First-principles data

When trigonal AsIn3P2 (space group P3m1, #156) is calculated with SevenNet-l3i5 (machine-learned potential), the unit cell volume is 164.7 Å³, the number of atoms in the cell is 6 and the volume per atom is 27.45 Å³.

We ran DFT (PBEsol) on tetragonal AgCuPt2 (space group P4/mmm, #123) and found that its unit cell volume is 58.28 Å³ and its number of formula units Z is 1.

When orthorhombic ordered Ge0.5Si0.5O2 (space group Ima2, #46) is calculated with rigid-ion Morse (force field), the unit cell volume is 508.2 Å³ and the number of atoms in the cell is 24.

When KPt2S3 (space group R-3m) is calculated with DFT (r2SCAN), the unit cell volume (hexagonal axes, Z = 6) is 835.2 Å³.

We ran DFT (PBEsol) on monoclinic Ge3S2Sn2Te3 (space group Cm, #8) and found that its unit cell volume (20 atoms) is 505.5 Å³.

When monoclinic GeIn2Na2S6 (space group Cc, #9) is calculated with r²SCAN+D4, the unit cell volume (44 atoms) is 1107 Å³.

We ran DFT (PBEsol) on KMg2GaO4 (space group I-42m) and found that its unit cell volume (16 atoms) is 208.8 Å³ and its volume per atom is 13.05 Å³.

When orthorhombic lithium metaborate dihydrate (space group Pbca, #61) is calculated with DFT (r2SCAN), the unit cell volume is 608.8 Å³ and the number of atoms in the cell is 80.

We ran DFT (PBEsol) on monoclinic S2SeTe2Zn5 (space group C2/m, #12) and found that its unit cell volume is 385.2 Å³ and its number of formula units Z is 2.

When tetragonal Ag2Cu2Fe5NaSe10 (space group I-4, #82) is calculated with DFT (r2SCAN), the unit cell volume (Z = 4) is 1854 Å³.

We ran r²SCAN+rVV10 on triclinic C24H26Co (space group P-1, #2) and found that its unit cell volume (Z = 1) is 458.5 Å³ and its volume per atom is 8.990 Å³.

We ran DFT (r2SCAN) on tetragonal Cu6Ge2P3Sr2 (space group I4/mmm, #139) and found that its unit cell volume is 429.3 Å³, its number of atoms in the cell is 26 and its volume per atom is 16.51 Å³.

We ran DFT (PBEsol) on hexagonal HInPRb (space group P6_3mc, #186) and found that its unit cell volume (8 atoms) is 193.7 Å³ and its volume per atom is 24.22 Å³.

When CuIrS2 (space group P2/m) is calculated with DFT (r2SCAN), the unit cell volume is 134.2 Å³ and the number of atoms in the cell is 8.

We ran MACE-MPA-0 (machine-learned potential) on hexagonal Cr3N4W (space group P-6m2, #187) and found that its unit cell volume (8 atoms) is 70.81 Å³.

We ran r²SCAN+SOC on tetragonal CaPt2ScTi (space group I-4m2, #119) and found that its unit cell volume (Z = 2) is 211.1 Å³ and its volume per atom is 21.11 Å³.

When trigonal AcGaIO6 (space group P312, #149) is calculated with DFT (r2SCAN), the unit cell volume is 130.1 Å³ and the number of formula units Z is 1.

We ran LAK on AuCu2In3 (space group P-3m1) and found that its unit cell volume (Z = 2) is 257.8 Å³ and its volume per atom is 21.49 Å³.

When chalcopyrite silver aluminum telluride is calculated with hybrid DFT (HSE06), the unit cell volume (Z = 4) is 492.4 Å³ and the volume per atom is 30.77 Å³.

When Cd2HgF6 (space group P-3m1) is calculated with DFT (LDA), the unit cell volume is 115.4 Å³ and the number of formula units Z is 1.

When Sc2Rh3Ir3 (space group Pmmm) is calculated with DFT (r2SCAN), the unit cell volume (8 atoms) is 119.3 Å³.

We ran DFT (PBE) on monoclinic BrFePZn (space group Pm, #6) and found that its unit cell volume is 74.96 Å³ and its number of atoms in the cell is 4.

We ran vdW-DF3-opt1 on tetragonal Ga2ReTi2 (space group P4/mbm, #127) and found that its unit cell volume is 148.8 Å³ and its number of atoms in the cell is 10.

When hexagonal CoLa12Ni23Rh36 (space group P-6m2, #187) is calculated with DFT (r2SCAN), the unit cell volume (Z = 1) is 1153 Å³ and the volume per atom is 16.01 Å³.